Compound & Symmetry & Theory & Unit cell volume (Z = 4) [Å³] \\
\hline
FrPrF₄ & Pnma & r2SCAN+rVV10 & 430.6 \\